DFT (r2SCAN) predicts that tetragonal GaCo9V2 (P4/mmm, tetragonal) has a density of states at the Fermi energy of 0.73 per eV per atom.
hybrid DFT (HSE06) gives triclinic MgMn5CrP6O24 (P1, triclinic) a theoretical Eg^dir of 2.53 eV.
DFT (r2SCAN) gives orthorhombic Al4CuPtY2 (Amm2, orthorhombic) a C_abs/V of a small sphere in water (400–700 nm) of 15 μm²/μm³ and a C_abs/V of a small sphere in water (700–1350 nm) of 3.9 μm²/μm³.
r2SCAN+U predicts that triple perovskite barium cobalt tantalate (at 300 K) has a phonon frequency below which 50% of the heat is carried for a grain size of 100 nm of 96 1/cm and a phonon frequency below which 90% of the heat is carried for a grain size of 100 nm of 337 1/cm.